Simulation summary

| crystal | symmetry | theory | modulus of elasticity in shear [GPa] | E-modulus [GPa] | Poisson coefficient | density ρ [g/cc] | bulk modulus B [GPa] | universal anisotropy index A^U |
|---|---|---|---|---|---|---|---|---|
| SrHg<sub>2</sub>Sn<sub>2</sub> | C2/m, no. 12 | r2SCAN | 21.1 | 54.5 | 0.29 | 8.51 | 42.2 | 0.30 |